DFT results

1. CaCoSn (space group P4/nmm): PBEsol+SOC mean density of states in a window of roughly ±0.2 eV centred on E_F 0.725 states/eV per atom, largest local magnetic moment (spin contribution) 0.752 μB, maximum on-site orbital magnetic moment (absolute value) 0.054 μB